{"formula": "Br6PdSr", "sg": "R-3", "xc": "LDA", "bulk modulus K [GPa]": 39}
{"formula": "CdS(110) [F-43m] deposited on ZnTe(110) [F-43m]", "xc": "HSE06", "valence band lineup (CdS measured from ZnTe) [eV]": -1.34}